Calculated properties

Q: What does r²SCAN give for tetragonal Cs2Am(AsO4)2 (space group I4_1/amd, no. 141)?
A: The basal-plane hole effective mass is 6.6 m_e and the hole effective mass along the c axis is 16 m_e.

Q: What does r²SCAN give for tetragonal Co4NiRhIr2 (space group P4/mmm, no. 123)?
A: The calculated VBM–CBM gap is 0.00 eV.

Measurements on As2Se3 (amorphous) find a thermal conductivity of 0.205 W/(m K). Measurements on As2Se3 (phase not stated) find a thermal conductivity of 1.4 W/(m K) (298 K).
Q: What does r2SCAN+rVV10 give for monoclinic As2Se3 (T = 300 K)?
A: The a-axis lattice thermal conductivity is 1.8 W m-1 K-1, the phonon thermal conductivity along b is 0.69 W m-1 K-1 and the κ_lat (c axis) is 3.2 W m-1 K-1.

Task: estimate the LDA result for tetragonal SrCuGa3 (space group I4mm, no. 107).
Answer: mean atomic volume 18.4 Å3/atom

Q: What does r²SCAN give for hexagonal Lu3Ni2PdPb3 (space group P-62m, no. 189)?
A: The mean atomic volume is 20.6 Å3/atom.

Task: estimate the LDA result for orthorhombic KTe (space group Pbam, no. 55) ((001) plane strained biaxially by -1.6%).
Answer: calculated VBM–CBM gap 0.72 eV

Task: estimate the PBEsol+D3(BJ) result for NaBaBi (space group F-43m) (remark: doubtful).
Answer: lowest q = 0 optical phonon frequency ν_opt (minus sign if imaginary) 104.3 cm-1

Q: What does r2SCAN+rVV10 give for In2S3 (001) [I4_1/amd] with a LuMg (100) [Pm-3m] overlayer (remark: this method failed a lab check: work of separation)?
A: The work of interfacial separation is 3.23 J/m^2.

Measurements on Nd2Se3 (I-43d) find a band gap of 1.6 eV.
Q: What does HSE06 give for orthorhombic Nd2Se3 (space group Pnma, no. 62) (remark: 4f levels left out)?
A: The calculated VBM–CBM gap is 0.93 eV.

Q: What does r²SCAN give for orthorhombic La3Ni4Si4 (space group Immm, no. 71)?
A: The superconducting gap Δ is 0.38 meV, the spread in the pairing gap Δ is 53 %, the London length λL is 76 nm, the ξ is 110 nm, the phonon-enhanced Sommerfeld coefficient is 30 mJ/(K² mol of formula units) and the total density of states at EF (spin up + spin down) is 0.73 per eV per atom.

Q: What does r²SCAN give for orthorhombic ScAlSi (space group Cmcm, no. 63)?
A: The reflectance (λ = 450 nm) is 51 %, the reflectance (λ = 550 nm) is 56 %, the reflectance (λ = 633 nm) is 56 % and the reflectance (λ = 650 nm) is 56 %.

Task: estimate the r²SCAN result for a random solid solution of Nb5Se2Sb2 (space group I4/m, no. 87).
Answer: enthalpy of mixing 8.4 meV atom⁻¹, regular-solution interaction parameter 0.076 eV per shared site, crystal density 7.87 g cm⁻³ and relative volume deviation from Vegard's law 0.6 %

Q: What does r²SCAN give for monoclinic LuCu6Ta7O22 (space group C2, no. 5)?
A: The mean atomic volume is 12.0 Å3/atom.

Task: estimate the r2SCAN+rVV10 result for monoclinic LiMnP2S6 (space group C2, no. 5).
Answer: abs(CQ) for Mn 27.0 MHz, max. NQR freq. (Mn) 8.02 MHz, principal EFG component Vzz at the P site 1.37 ×10²¹ V/m² and asymmetry parameter of the electric field gradient at P 0.77

Task: estimate the r²SCAN result for monoclinic La(SeO4)F (space group C2/m, no. 12).
Answer: out-of-plane hole effective mass (⊥ ab) 3.6 m_e, hole mass along the a-axis 12 m_e and effective mass of holes in the b direction 39 m_e

Q: What does r²SCAN give for rhombohedral HoBiO3 (space group R3c, no. 161) (remark: 4f moments left out)?
A: The net magnetic moment μ is 0.00 Bohr magnetons per atom.

Task: estimate the r²SCAN result for rhombohedral Ba3LaInO6 (space group R-3c, no. 167).
Answer: distance between the nearest indium and oxygen atoms 2.22 angstrom, distance between the nearest lanthanum and oxygen atoms 2.44 angstrom and distance between the nearest barium and oxygen atoms 2.69 angstrom

Q: What does r2SCAN+rVV10 give for La6ZnBi2 (space group P-62m) (remark: metallic, and in good metals electrons carry most of the heat)?
A: The Pugh's ratio B/G is 2.01, the longitudinal sound velocity is 3.21 km/s, the transverse sound velocity is 1.75 km/s, the average elastic wave velocity vm is 1.95 km/s, the Debye temperature (ΘD) is 180 K and the κ_min is 0.36 W m-1 K-1.

Task: estimate the r²SCAN result for tetragonal KAg2F6 (space group P4/m, no. 83).
Answer: maximum local magnetic moment 0.28 Bohr magnetons and spontaneous magnetization 0.00 T

Q: What does r2SCAN+rVV10 give for monoclinic Rb6I3Br2Cl (space group C2/m, no. 12)?
A: The VB1–VB2 splitting is 0.00 eV.

Task: estimate the r²SCAN result for orthorhombic ordered Hg0.25Zn0.75S (space group Pmn2_1, no. 31).
Answer: elastic stiffness constant C44 24.4 GPa, elastic stiffness constant C55 24.5 GPa and elastic stiffness constant C66 27.4 GPa

Task: estimate the r2SCAN shifted to the HSE06 gap result for monoclinic Ag5BiSe4 (space group C2/m, no. 12).
Answer: refractive index along the b axis at 589 nm 4.03, refractive index (589 nm, 41° from c) 4.29 and index of refraction at 589 nm along a principal axis tilted 27° from a 4.63

Q: What does HSE06 give for hexagonal CaLaTe2 (space group P6_3/mmc, no. 194)?
A: The calculated VBM–CBM gap is 0.00 eV.

Q: What does LDA give for orthorhombic ZrPSe (space group Immm, no. 71)?
A: The formation enthalpy is -1.28 eV/atom.